| Crystal | Symmetry | Method | Remark | Result |
|---|---|---|---|---|
| Ra3Zr2O7 | I4/mmm, tetragonal | r2SCAN | - | unit cell volume (24 atoms) 403.9 Å³; volume per atom 16.83 Å³ |
| CuAg3In2 | P1, triclinic | r2SCAN | - | unit cell volume (6 atoms) 107.6 Å³ |
| Ti3Ir2NiGa3 | P-62m, hexagonal | PBEsol | - | unit cell volume (Z = 1) 128.8 Å³; volume per atom 14.31 Å³ |
| Pb2HgSeTe2 | P1 | HSE12s | - | unit cell volume (6 atoms) 197.3 Å³; volume per atom 32.89 Å³ |
| CdBrCl | P3m1, trigonal | r²SCAN+rVV10 | - | unit cell volume (Z = 1) 79.98 Å³ |
| Zr2PtNi | P4/mmm, tetragonal | PBE | - | unit cell volume (4 atoms) 71.28 Å³ |
| Cd3Au2Zn | P4/mmm, tetragonal | BLYP | doubtful: it relaxed to a cell whose proportions differ from the given one's by over 8% | unit cell volume 133.4 Å³; number of formula units Z 1; volume per atom 22.23 Å³ |
| HfSnO4 | P21212 | PBEsol | doubtful: the cells may differ in a second way, such as a distortion that only some of them made, so their differences needn't come from the stated change | unit cell volume 144.3 Å³; number of atoms in the cell 12 |